Calculated properties

Task: estimate the the RPA on a reaction (on r2SCAN's orbitals) result for calcite-type iron borate in R-3c.
Answer: average potential for lithium uptake down to 1.5 V in the random phase approximation 2.18 V